Calculated properties

When GaAl3As3Sb (space group P3m1) is calculated with B1WC, the unit cell volume (8 atoms) is 191.9 Å³.
We ran r²SCAN on VGaBa2O6 (space group Fm-3m, no. 225) and found that its unit cell volume is 492.5 Å³, its number of formula units Z is 4 and its volume per atom is 12.31 Å³.